First-principles data

crystal & symmetry & method & remark & result \\
\hline
Y2Ti2O5Se2 & I4/mmm & r²SCAN + spin-orbit coupling & The undoped crystal's own electrons and holes change the coefficient by 10 μV/K or more up to 10¹⁹ per cm³ at 600 K and up to 10²⁰ at 900 K, and the second set's often at heavier doping and lower temperature too. Those values, of which some even have their sign reversed, hang on the gap, and on giving electrons and holes the same relaxation time. r2SCAN usually makes a gap too narrow. HSE06 gives these bands a gap of 1.13 eV & intrinsic σ/τ along the a axis at 300 K 0.0017 ×10¹⁸ per Ω m s; intrinsic σ/τ along the a axis at 600 K 0.20 ×10¹⁸ per Ω m s; intrinsic σ/τ along the a axis at 900 K 1.2 ×10¹⁸ per Ω m s; undoped electrical conductivity over relaxation time along the c axis at 300 K 1.1e-06 ×10¹⁸ per Ω m s; undoped electrical conductivity over relaxation time along the c axis at 600 K 0.0029 ×10¹⁸ per Ω m s; undoped electrical conductivity over relaxation time along the c axis at 900 K 0.036 ×10¹⁸ per Ω m s \\
Nd4O4Se3 & Amm2 & r²SCAN + spin-orbit coupling & - & undoped electrical conductivity over relaxation time at 900 K 0.00047 ×10¹⁸ per Ω m s \\